DFT results

Calculations on Ca2Mn2CuO5 (space group Cmmm) with PBE+U yield a volume of the unit cell of 260.2 Å³, a number of formula units Z of 2 and a volume per atom of 13.01 Å³.